- tetragonal SnCd3SeTe3 in #123: OFR2 cell volume (8 atoms) 216.3 Å³